When the (10-10) surface of Mn2Rh3Sb (P-3m1) (15.0 Å film) is calculated with HSE06 (remark: doubtful: it includes the strain energy of another functional's geometry), the surface energy is 1.83 J/m2.
We ran r2SCAN with HSE06 band edges on a zirconium self-interstitial (Zrᵢ) in Zr₃O₃N₂ (Cmcm, orthorhombic) (remark: further charges may be stable) and found that its unpaired electrons (charge +4) is 0.00, its unpaired electrons (charge +3) is 1, its unpaired electrons (charge +2) is 0.00, its unpaired electrons (charge +1) is 1 and its unpaired electrons (charge 0) is 0.00.